{"compound": "LiAuCl4", "space_group": "C2/c", "method": "DFT-r2SCAN", "rate of change of the band gap with pressure [meV/GPa]": -15.8, "calculated change in band gap per unit volumetric strain [eV]": 0.15, "calculated volume deformation potential of the minimum direct band gap [eV]": -0.10, "inverse volume compressibility [GPa]": 9.4}
{"compound": "1T-Ta2CS2", "space_group": "P-3m1", "method": "r2SCAN+rVV10", "shortest Ta–C bond length [angstrom]": 2.23, "shortest Ta–S bond length [angstrom]": 2.48}
{"compound": "Cs2BeVS4", "space_group": "Fddd", "method": "r2SCAN+rVV10", "Fermi-level DOS projected onto V 3d orbitals (per eV per V atom)": 1.89, "Fermi-level DOS projected onto S 3p orbitals (per eV per S atom)": 0.21}
{"compound": "VWMo", "space_group": "I4mm", "method": "DFT-r2SCAN", "R at λ = 450 nm [%]": 59, "R at λ = 550 nm [%]": 56, "R at λ = 633 nm [%]": 58, "R at λ = 650 nm [%]": 59}